Compound & Space group & Theory & Result \\
\hline
C$_2$H$_6$N$_8$O$_4$ & P$\bar{1}$ & r²SCAN+rVV10 & mean Bader basin volume (C) 7.2 Å³; mean Bader basin volume (H) 4.0 Å³; mean Bader basin volume (O) 15.4 Å³; mean Bader basin volume (N) 11.1 Å³ \\
K$_2$In$_3$Cl$_8$ & C2/m & r²SCAN+rVV10 & mean Bader basin volume (K) 21.4 Å³; mean Bader basin volume (In) 21.3 Å³; mean Bader basin volume (Cl) 32.0 Å³ \\
BaPdSi & P2$_1$3 & DFT (r2SCAN) & mean Bader basin volume (Ba) 27.2 Å³; mean Bader basin volume (Pd) 26.1 Å³; mean Bader basin volume (Si) 21.9 Å³ \\
MgPtIn2 & Cmcm & DFT (r2SCAN) & mean Bader basin volume (Mg) 7.3 Å³; mean Bader basin volume (Pt) 30.1 Å³; mean Bader basin volume (In) 22.7 Å³ \\
CaPbGeCl$_6$ & P4$_2$nm & r²SCAN+rVV10 & mean Bader basin volume (Ca) 13.3 Å³; mean Bader basin volume (Pb) 24.2 Å³; mean Bader basin volume (Ge) 16.5 Å³; mean Bader basin volume (Cl) 34.2 Å³ \\
Ca2MgAl & P4/mmm & DFT (r2SCAN) & mean Bader basin volume (Ca) 16.5 Å³; mean Bader basin volume (Mg) 32.6 Å³; mean Bader basin volume (Al) 46.1 Å³ \\
Sc$_5$Ga$_6$Al & Immm & DFT (r2SCAN) & mean Bader basin volume (Sc) 12.1 Å³; mean Bader basin volume (Ga) 23.4 Å³; mean Bader basin volume (Al) 17.4 Å³ \\
Tl$_5$Sb$_2$Br$_{12}$ & C2/m & r²SCAN+rVV10 & mean Bader basin volume (Tl) 31.3 Å³; mean Bader basin volume (Sb) 20.4 Å³; mean Bader basin volume (Br) 37.0 Å³ \\
V$_4$OF$_{11}$ & C2 & r²SCAN+U & mean Bader basin volume (V) 7.5 Å³; mean Bader basin volume (O) 14.9 Å³; mean Bader basin volume (F) 14.1 Å³ \\
Ba$_4$Ti$_3$O$_{10}$ & I4/mmm & DFT (r2SCAN) & mean Bader basin volume (Ba) 21.6 Å³; mean Bader basin volume (Ti) 7.0 Å³; mean Bader basin volume (O) 12.7 Å³ \\
Fe6Pd12Au & R-3 & DFT (r2SCAN) & mean Bader basin volume (Fe) 11.1 Å³; mean Bader basin volume (Pd) 15.8 Å³; mean Bader basin volume (Au) 17.2 Å³ \\
Cs$_2$LiMn(CN)$_6$ & Fm$\bar{3}$m & DFT (r2SCAN) & mean Bader basin volume (Cs) 41.4 Å³; mean Bader basin volume (Li) 3.1 Å³; mean Bader basin volume (Mn) 7.8 Å³; mean Bader basin volume (C) 11.5 Å³; mean Bader basin volume (N) 22.1 Å³ \\